compound & space group & case & expt. & theory & remark & result \\
\hline
rhombohedral RbRh(SeO$_4$)$_2$ & R$\bar{3}$ & - & - & r²SCAN & - & 4p-projected electron count per Rb site in the occupied bands 6.0; centre of gravity of the occupied Rb 4p states with respect to the top of the valence band -9.15 eV; 4d-projected electron count per Rh site in the occupied bands 7.2; centre of gravity of the occupied Rh 4d states with respect to the top of the valence band -2.05 eV; 4p-projected electron count per Se site in the occupied bands 1.4; centre of gravity of the occupied Se 4p states with respect to the top of the valence band -6.70 eV \\
Ca2AgZn16 & R3m & - & - & r²SCAN & - & bare plasma frequency ω$_{pl}$ 4.71 eV; rms band velocity at the Fermi level 6.76 ×10⁵ m/s; ρ$_{0λ}$ product 16.0 ×10⁻¹⁶ Ω m²; smallest principal plasma frequency 4.44 eV; maximum Drude plasma frequency 5.21 eV; ρλ along the most favorable axis 13.6 ×10⁻¹⁶ Ω m² \\
CsTlCuCl4 & P21/m & - & - & r2SCAN+rVV10 & - & size of the spin moment per copper atom with spin-orbit interaction included 0.57 Bohr magnetons \\
cubic Zr$_4$Ni$_7$Ge$_6$ (zirconium nickel germanide) & Im$\bar{3}$m & - & - & LDA & doubtful: it includes the strain energy of another functional's geometry & E$_{form}$ -0.70 eV/atom \\
monoclinic La$_3$Au$_2$Si$_4$ (lanthanum gold silicide) & C2/m & - & - & r²SCAN & - & single-crystal elastic constant C44 62.2 GPa; single-crystal elastic constant C55 57.7 GPa; single-crystal elastic constant C66 59.8 GPa; single-crystal elastic constant C15 -17.2 GPa; single-crystal elastic constant C25 -5.1 GPa; single-crystal elastic constant C35 -18.0 GPa \\
monoclinic K$_3$LiPtO$_4$ (potassium lithium platinum oxide) & C2/c & - & - & r²SCAN & - & V$_{zz}$(Li) -0.141 ×10²¹ V/m²; quadrupole asymmetry parameter for lithium 0.33; Li quadrupolar coupling constant C$_Q$ (absolute value) 0.136 MHz; Li NQR frequency ν$_{NQR}$ (highest line) 0.069 MHz \\
tetragonal Hf$_2$AgIn intermetallic & P4/mmm & - & - & PET-OMat-S (machine-learned potential) & - & lowest optical-branch frequency at the BZ center (negative for an imaginary mode) 78.51 cm-1 \\
tetragonal GaHfMoO$_6$ (gallium hafnium molybdenum oxide) & P4$_2$nm & - & - & r2SCAN+U & - & Hf quadrupolar coupling constant C$_Q$ (absolute value) 1641 MHz; Hf NQR frequency ν$_{NQR}$ (highest line) 344 MHz; V$_{zz}$(Mo) 7.36 ×10²¹ V/m²; quadrupole asymmetry parameter for molybdenum 0.74; Mo quadrupolar coupling constant C$_Q$ (absolute value) 3.91 MHz; Mo NQR frequency ν$_{NQR}$ (highest line) 1.08 MHz \\
cubic ZrRuRhAl intermetallic & F$\bar{4}$3m & gap: HSE06, wavelength: 365, period: 100, width: 28, height: 150 & - & Meep, on r2SCAN & - & wire-grid PER at 365 nm 59.8 dB; wire-grid transmission for the passed polarisation at 365 nm 63 % \\
trigonal Mn$_2$RhTe$_6$ (manganese rhodium telluride) & P$\bar{3}$1m & - & - & r2SCAN+rVV10 & - & interlayer sliding barrier 5.15 meV/Å²; energy barrier for interlayer sliding at the more resistant gap if two exist 5.15 meV/Å² \\
trigonal V$_2$W$_6$Mo intermetallic & P$\bar{3}$m1 & - & - & r²SCAN & - & ρλ along the worst axis 10.5 ×10⁻¹⁶ Ω m² \\
orthorhombic LiSi$_2$P$_3$ (110) surface & Cmc2$_1$ & - & - & r²SCAN & - & surface ionization potential 5.32 eV \\
ZrS(001) grown on Y$_2$MoO$_6$(100) & - & - & - & r2SCAN+rVV10 & this method failed a lab check: work of separation & work per unit area to separate the interface into two free surfaces 0.905 J m-2 \\
monoclinic C$_{19}$H$_{12}$INO & P2$_1$ & - & - & r2SCAN+rVV10 & - & nearest-neighbour C–H distance 1.08 angstrom; nearest-neighbour O–N distance 1.29 angstrom; nearest-neighbour C–N distance 1.35 angstrom; C–C nearest-neighbor distance 1.36 angstrom; nearest-neighbour C–I distance 2.10 angstrom \\
zinc-blende cadmium telluride & - & Cr diffusing interstitially, q = +1, unpaired electrons: 5 & - & RPA+ on r2SCAN's orbitals & The lowest form's or the saddle's largest moves, in the smaller cell and then in HSE06, add up to over 0.8 Å, so HSE06's value is less sure; this method missed its lab check & three-dimensional diffusion barrier 0.24 eV \\
monoclinic ordered In$_{0.8}$Ga$_{0.2}$N (10$\bar{1}$) surface & P2$_1$ & - & - & r²SCAN & - & surface energy per unit area 1.58 J m-2 \\
monoclinic ThS$_3$ (thorium sulfide) & P2$_1$/m & - & - & r2SCAN+rVV10 & - & layer exfoliation energy 17.8 meV/Å²; energy per atom required to isolate a layer from the bulk 51 meV atom⁻¹; depth of the monolayer valence band maximum below the vacuum level 6.44 eV \\
cubic Li$_4$GaF$_7$ (lithium gallium fluoride) & F$\bar{4}$3m & - & - & r²SCAN & - & 4s-projected electron count per Ga site in the occupied bands 0.4; centre of gravity of the occupied Ga 4s states with respect to the top of the valence band -4.47 eV; 4p-projected electron count per Ga site in the occupied bands 0.6; centre of gravity of the occupied Ga 4p states with respect to the top of the valence band -2.63 eV; 2p-projected electron count per F site in the occupied bands 5.7; centre of gravity of the occupied F 2p states with respect to the top of the valence band -1.12 eV \\
Ni & Fm-3m & - & density = 8.91 g/cm³ (300 K, bulk), a = 3.52 Å (cubic, 300 K) & GGA-PBEsol & - & ρ$_{calc}$ 9.379 g/cm³; mean nearest-neighbour distance 2.449 angstrom; a-axis lattice constant 3.464 angstrom; average nearest-neighbor distance at the 12-coordinate Ni site 2.449 angstrom \\
In3Ga2AlAs6 & P2 & Cd substituting for In (site 2 of 2), 1 in 6 & - & optB88-vdW & doubtful: it includes the strain energy of another functional's geometry & substitution energy E$_{sub}$ 0.79 eV \\
orthorhombic Tl$_2$AgNbS$_4$ (thallium silver niobium sulfide) & Fddd & - & - & r2SCAN+rVV10 & - & nearest-neighbour Nb–S distance 2.29 angstrom; nearest-neighbour Ag–S distance 2.55 angstrom; nearest-neighbour Tl–S distance 3.18 angstrom \\
trigonal Ag$_2$InAlO$_4$ (silver indium aluminum oxide) & P$\bar{3}$m1 & Sn replacing In, atomic chemical potentials pinned by the products of host decomposition & - & r2SCAN with HSE06 band edges & - & defect formation energy of the +1 charge state for E$_F$ at the valence band edge -1.05 eV; defect formation energy of the 0 charge state for E$_F$ at the valence band edge 0.94 eV \\
monoclinic CsCe(CN$_2$)$_2$ & C2/c & - & - & r²SCAN & - & mean atomic volume 19.8 Å^3/atom \\
orthorhombic Ba$_6$Au$_3$F (barium gold fluoride) & Cmc2$_1$ & - & - & r²SCAN & - & nearest-neighbour Ba–F distance 2.64 angstrom; nearest-neighbour Ba–Au distance 3.28 angstrom \\
SrRuSi3 & I4mm & on the lattice of SrRuGe3 & - & r²SCAN & - & (ρλ)_c 18.05 10⁻¹⁶ Ω m² \\
rhombohedral TlY$_3$O$_6$ (thallium yttrium oxide) & R$\bar{3}$ & - & - & r²SCAN & - & ab-plane effective electron mass 0.52 m_e; effective electron mass in the c direction 0.84 m_e \\
monoclinic Li$_3$Nd$_2$SmTe$_6$ (lithium neodymium samarium telluride) & C2/m & - & - & r2SCAN+rVV10 & 4f levels left out & E above hull 3 meV atom⁻¹; ρ$_{calc}$ 5.68 g/cm³; SOC-corrected formation energy -1.515 eV/atom \\
La3Rh2Si4 & C2/m & - & - & r²SCAN & - & E$_{form}$ -0.96 eV/atom \\
eulytine-type BGO & - & - & - & r²SCAN & - & density-of-states mass of conduction electrons 7.7 m_e; 300 K effective density of conduction-band states N$_C$ 5.4e+20 cm^-3; E$_{CB2}$ − E$_{CB1}$ 0.00 eV; valence-band hole effective mass 3.2 m_e; density-of-states mass m$_d$* for holes 4.1 m_e; valence-band effective DOS at 300 K 2.1e+20 cm^-3 \\
rhombohedral Ga$_6$Al$_2$NP$_7$ & R3m & Se replacing P (site 3 of 7), 1 of 21 replaced & - & GGA-PBEsol & doubtful: it relaxed to a cell whose proportions differ from the given one's by over 8% & substitution energy E$_{sub}$ 0.32 eV \\
monoclinic KGaP₂S₇ & C2 & - & - & r²SCAN & - & energy spacing of the two uppermost valence bands 0.12 eV \\
B3 zinc(II) oxide & - & +1.2% [001] uniaxial strain & - & PET-OMAD-S (machine-learned potential) & - & lowest optical-branch frequency at the BZ center (negative for an imaginary mode) 376.0 cm-1 \\